DFT results

Compound	Symmetry	Functional	net spin moment [μB per atom]
As₂GdRb₃S₈	C2/c	r2SCAN+rVV10	0.5
Co₂CuSn	P4/mmm	DFT (LDA)	0.3
Ti6CrIr5	Cmmm	DFT (r2SCAN)	0.0
CrSCl	Pmmn	r2SCAN+rVV10	1.0